First-principles data

crystal  space group  theory  result
Ag2Cu2Cl7  C2/m  r2SCAN+rVV10  E_hull 95 meV per atom; cohesive energy 2.80 eV per atom; electronic DOS g(EF) 0.31 per eV per atom; Sommerfeld constant without mass enhancement 7.9 mJ/(mol K²); crystal density 3.70 g/cm³
monoclinic Cd2Rb2Se4U  C2/m  r2SCAN+rVV10  E_hull 79 meV per atom; cohesive energy 3.49 eV per atom; electronic DOS g(EF) 0.03 per eV per atom; Sommerfeld constant without mass enhancement 0.63 mJ/(mol K²); crystal density 5.85 g/cm³; formation enthalpy with spin-orbit coupling -1.143 eV per atom
monoclinic I6PuSn2  C2/m  r2SCAN+rVV10  E_hull 89 meV per atom; cohesive energy 2.95 eV per atom; electronic DOS g(EF) 0.14 per eV per atom; Sommerfeld constant without mass enhancement 2.88 mJ/(mol K²); crystal density 5.55 g/cm³; formation enthalpy with spin-orbit coupling -0.749 eV per atom
SrPt4B4  I4/m  DFT (r2SCAN)  E_hull 85 meV per atom; cohesive energy 5.94 eV per atom; electronic DOS g(EF) 0.21 per eV per atom; Sommerfeld constant without mass enhancement 4.41 mJ/(mol K²); crystal density 12.17 g/cm³; formation enthalpy with spin-orbit coupling -0.457 eV per atom
YAu2Al5  Immm  DFT (r2SCAN)  E_hull 78 meV per atom; cohesive energy 4.13 eV per atom; electronic DOS g(EF) 0.26 per eV per atom; Sommerfeld constant without mass enhancement 4.88 mJ/(mol K²); crystal density 6.94 g/cm³; formation enthalpy with spin-orbit coupling -0.541 eV per atom
triclinic La2Mn3Si5  P-1  DFT (r2SCAN)  E_hull 78 meV per atom; cohesive energy 4.60 eV per atom; electronic DOS g(EF) 0.49 per eV per atom; Sommerfeld constant without mass enhancement 11.6 mJ/(mol K²); crystal density 5.41 g/cm³
orthorhombic Ag2La5Ru  Pbam  DFT (r2SCAN)  E_hull 9 meV per atom; cohesive energy 4.23 eV per atom; electronic DOS g(EF) 0.92 per eV per atom; Sommerfeld constant without mass enhancement 17.36 mJ/(mol K²); crystal density 7.03 g/cm³
TaSiSb  P4/nmm  DFT (r2SCAN)  E_hull 67 meV per atom; cohesive energy 5.38 eV per atom; electronic DOS g(EF) 0.20 per eV per atom; Sommerfeld constant without mass enhancement 1.38 mJ/(mol K²); crystal density 10.06 g/cm³; formation enthalpy with spin-orbit coupling -0.316 eV per atom
orthorhombic Ba2InMnTe5  Cmc21  r2SCAN+rVV10  E_hull 71 meV per atom; cohesive energy 3.71 eV per atom; electronic DOS g(EF) 0.26 per eV per atom; Sommerfeld constant without mass enhancement 5.49 mJ/(mol K²); crystal density 5.70 g/cm³; formation enthalpy with spin-orbit coupling -1.144 eV per atom
FeRuRh2  I4/mmm  DFT (r2SCAN)  E_hull 105 meV per atom; cohesive energy 5.48 eV per atom; electronic DOS g(EF) 0.93 per eV per atom; Sommerfeld constant without mass enhancement 8.80 mJ/(mol K²); crystal density 11.27 g/cm³
LaY2Pt  Cmcm  DFT (r2SCAN)  E_hull 53 meV per atom; cohesive energy 5.16 eV per atom; electronic DOS g(EF) 0.89 per eV per atom; Sommerfeld constant without mass enhancement 8.44 mJ/(mol K²); crystal density 7.19 g/cm³; formation enthalpy with spin-orbit coupling -0.689 eV per atom
Sr2Pt7Al12  P-6  DFT (r2SCAN)  E_hull 14 meV per atom; cohesive energy 5.12 eV per atom; electronic DOS g(EF) 0.34 per eV per atom; Sommerfeld constant without mass enhancement 17.0 mJ/(mol K²); crystal density 8.53 g/cm³; formation enthalpy with spin-orbit coupling -0.985 eV per atom
monoclinic NiPt6Si2  C2/m  DFT (r2SCAN)  E_hull 95 meV per atom; cohesive energy 5.81 eV per atom; electronic DOS g(EF) 0.46 per eV per atom; Sommerfeld constant without mass enhancement 9.72 mJ/(mol K²); crystal density 16.66 g/cm³; formation enthalpy with spin-orbit coupling -0.440 eV per atom
tetragonal SbSe3Sn4  I4/mmm  r2SCAN+rVV10  E_hull 60 meV per atom; cohesive energy 3.40 eV per atom; electronic DOS g(EF) 0.31 per eV per atom; Sommerfeld constant without mass enhancement 5.84 mJ/(mol K²); crystal density 6.36 g/cm³; formation enthalpy with spin-orbit coupling -0.295 eV per atom
tetragonal MnMoNi14  P4/mmm  DFT (r2SCAN)  E_hull 41 meV per atom; cohesive energy 4.65 eV per atom; electronic DOS g(EF) 1.12 per eV per atom; Sommerfeld constant without mass enhancement 42.4 mJ/(mol K²); crystal density 9.19 g/cm³
rhombohedral Ga15In2Mg2  R-3m  DFT (r2SCAN)  E_hull 118 meV per atom; cohesive energy 2.61 eV per atom; electronic DOS g(EF) 0.39 per eV per atom; Sommerfeld constant without mass enhancement 17.7 mJ/(mol K²); crystal density 5.83 g/cm³